Simulation summary

hcp Li (P63/mmc) / HSE03 / calculated band gap: 0.00 eV [experiment: Li (bcc, Im-3m): band gap = 0 eV (a metal, no gap)]
C6H4Cl2CuN2 (P21/c) / HSE06 hybrid DFT / calculated band gap: 3.10 eV
GaTiSbO6 (P-421m) / r2SCANh / calculated band gap: 3.87 eV
CsRbLi3Br5 (Cm) / GW (G0W0 from r2SCAN) / calculated band gap: 6.93 eV
GeSi11C2 (R3m), uniaxial [0001] strain of -2.4% / HSE06 hybrid DFT / calculated band gap: 0.00 eV
AlSbO4 (aluminum antimonate) (P3121) / DD-r2SCANH / calculated band gap: 6.89 eV
Pb5ZnSe3Te3 (P3m1) / HSE06 hybrid DFT / calculated band gap: 0.87 eV
RbErMgCl6 (P-31c) / HSE06 hybrid DFT (remark: 4f levels left out) / calculated band gap: 6.94 eV
Zr3TiO8 (I-42m) / HSE06 hybrid DFT / calculated band gap: 5.13 eV
YCuAl5 (P4/mmm) / HSEsol / calculated band gap: 0.00 eV
Ga4Al4P3As5 (Cm) / HSE06 hybrid DFT / calculated band gap: 2.04 eV
Y2TiAl3 (R-3m) / r2SCAN meta-GGA / calculated band gap: 0.00 eV
CsRb2TiCl6 (Pmmn) / r2SCAN+U+rVV10 / calculated band gap: 1.71 eV
Au3Ga (Imm2) / HSE06 hybrid DFT / calculated band gap: 0.00 eV
Sn0.75Pt0.25O2 (P42/mnm), random alloy / HSE06 hybrid DFT / calculated band gap: 2.71 eV
C14H8CuN8 (Cc) / HSE06 hybrid DFT / calculated band gap: 3.67 eV